SrNiTeO6 in P312, #149 was studied in HSE, where its calculated band gap equals 3.19 eV. Within r²SCAN+rVV10, CsAg2YBr6 in R3 is found to have a calculated band gap of 2.41 eV. The (010) face of alpha-lithium azide (11.5 Å thick layer) was studied in HSE, where its calculated band gap equals 5.15 eV. Within r²SCAN, SrAu10Al2 in Fmmm is found to have a calculated band gap of 0.00 eV. Within PBE0, ScInGaN3 in P3m1, #156 (+1.5% axial strain along [0001] at fixed cross-section) is found to have a calculated band gap of 3.37 eV. NaThON in R-3m, #166 was studied in HSE, where its calculated band gap equals 2.35 eV. CaHgZn2S4 in I-42m, #121 was studied in DD-RSH-CAM with spin-orbit coupling, where its calculated band gap equals 3.23 eV. CaMgTi2O6 in Pmn2_1, #31 was studied in B1WC, where its calculated band gap equals 3.89 eV.